Crystal  Symmetry  Theory  Result
Ni3Pt  P2/m  r²SCAN  volume of the conventional unit cell 95.52 Å³; number of formula units Z 2; volume per atom 11.94 Å³
Sc2PbGe  Pm, monoclinic  r²SCAN  volume of the conventional unit cell (4 atoms) 88.67 Å³; volume per atom 22.17 Å³
FePd2PtNi4  P2/m  EAM (force field)  volume of the conventional unit cell (24 atoms) 296.7 Å³; volume per atom 12.36 Å³
ZnTe  -  r²SCAN+D3(BJ)+SOC  volume of the conventional unit cell (8 atoms) 224.5 Å³
CdZn2SSe2  Cm, monoclinic  PET-OMAD-S (machine-learned potential)  volume of the conventional unit cell 275.7 Å³; number of formula units Z 2
SrAu2GaSn  Imm2, orthorhombic  r²SCAN  volume of the conventional unit cell (Z = 2) 231.5 Å³; volume per atom 23.15 Å³
Ti4Zn  I4/mmm, tetragonal  MACE-MPA-0 (machine-learned potential)  volume of the conventional unit cell (Z = 2) 166.5 Å³
NiPt2  Fm-3m, cubic  MACE-MPA-0 (machine-learned potential)  volume of the conventional unit cell (Z = 4) 192.3 Å³
MgZr5Ru4  P4/mmm  r²SCAN  volume of the conventional unit cell (Z = 1) 181.7 Å³
ZnCdTe2  P-4m2  PET-MAD-S 1.6 (machine-learned potential)  volume of the conventional unit cell 126.8 Å³; number of formula units Z 1
K3YNb2O8  P-3m1  r²SCAN  volume of the conventional unit cell (14 atoms) 245.1 Å³
Tl2PtBr4Cl2  I4/mmm, tetragonal  PET-OMAD-S (machine-learned potential)  volume of the conventional unit cell 497.6 Å³; number of formula units Z 2
Ag4Au3Zn  Immm, orthorhombic  r²SCAN  volume of the conventional unit cell 273.3 Å³; number of atoms in the cell 16
Ta3Nb3Sn2  R32, rhombohedral  r²SCAN  volume of the conventional unit cell (hexagonal axes) 446.4 Å³; number of formula units Z 3; volume per atom 18.60 Å³
tetragonal La2CoO4  I4/mmm, tetragonal  r²SCAN  volume of the conventional unit cell (14 atoms) 190.3 Å³
Au4BC  P4/mmm, tetragonal  PBEsol  volume of the conventional unit cell 87.89 Å³; number of formula units Z 1; volume per atom 14.65 Å³
Ru3Co4  C2/m, monoclinic  PET-OMat-S (machine-learned potential)  volume of the conventional unit cell (14 atoms) 168.1 Å³; volume per atom 12.01 Å³
Ba3MgN2O  P4/mmm, tetragonal  HSE06  volume of the conventional unit cell (Z = 1) 159.8 Å³
Sn5Zn2O7  C2/m, monoclinic  r²SCAN  volume of the conventional unit cell (Z = 2) 458.1 Å³
ZnSnO2  Pca2_1, orthorhombic  HSE06  volume of the conventional unit cell (16 atoms) 264.6 Å³
MnGa2S4  I-4  r²SCAN  volume of the conventional unit cell 306.2 Å³; number of formula units Z 2
Mn2ScSbO6  C2/c, monoclinic  r²SCAN+U  volume of the conventional unit cell (Z = 4) 495.6 Å³
Nb4ReMo  P2/m, monoclinic  PBEsol  volume of the conventional unit cell (6 atoms) 99.03 Å³
SrO4  C2/c  r²SCAN  volume of the conventional unit cell (Z = 4) 247.9 Å³